| Compound | Symmetry | Method | Total magnetic moment [μB per formula unit] |
|---|---|---|---|
| NiNb₃Si₂ | Cmcm | DFT (r2SCAN) | 0.00 |